Calculated properties

1. Sn₉Pd₆Zr₅ (#17): r2SCAN magnetic moment 0.00 μB per formula unit
2. SnCe₃ (#221): PBEsol net moment 1.93 μB/formula unit
3. AlFeTi (#63): PBE total moment μ_tot 0.9 μB per formula unit
4. Au₂Ir₃OsZrSc₄K (#99): PBEsol total spin moment 0.00 μB per formula unit
5. 1T-MnLi₂O₂: r²SCAN+U magnetic moment 0.00 μB/formula unit
6. KSi₂As₃ (#12): r2SCAN total spin moment 0.00 μB per formula unit
7. InAuPdTi (#216): r2SCAN net moment 0.00 μB/formula unit
8. Bi₂Ni₃S₂ (#22): r2SCAN total spin moment 0.00 μB per formula unit
9. MnFePdNi5 (P4/mmm): PBEsol (remark: another spin order may be lower) net moment per formula unit 9.66 μB
10. TaScC₂ (#166): r2SCAN total magnetic moment 0.00 μB per formula unit
11. Ni₃CoPt₄Mn (#44): r2SCAN (remark: another spin order may be lower) total magnetic moment 8.97 μB per formula unit
12. CoRu (#166): vdW-DF-cx (remark: not the ground state) magnetic moment 0.38 μB per formula unit
13. FeF3 (P63/mmc): r²SCAN+U M_tot per f.u. 0.00 Bohr magnetons
14. V₄BaO₉ (#85): r²SCAN+U magnetic moment per formula unit 0.00 μB
15. Sc₂Sr₂O₅ (#12): r2SCAN net moment per formula unit 0.00 μB
16. CoCaSi₂O₆ (#15): r²SCAN+U total magnetic moment 0.00 μB/formula unit